Calculated properties

Q: What does r²SCAN give for monoclinic CoAu$_2$Sn$_6$ (P2$_1$/c)?
A: The DOS(E$_F$) (with SOC) is 0.48 per eV per atom.

Q: What does r²SCAN give for monoclinic PtZn$_8$Ga$_2$ (C2/m)?
A: The DOS(E$_F$) (with SOC) is 0.24 per eV per atom.

Task: estimate the r²SCAN+rVV10 result for monoclinic AgTeSe$_4$ (P2/c).
Answer: DOS(E$_F$) (with SOC) 0.36 per eV per atom

Task: estimate the r²SCAN result for tetragonal ScNbSb (I4/mmm).
Answer: DOS(E$_F$) (with SOC) 0.60 per eV per atom